Simulation summary

r2SCAN+rVV10 predicts that Ca5Ge3 [I4/mcm] has a unit cell volume (Z = 4) of 865.3 Å³.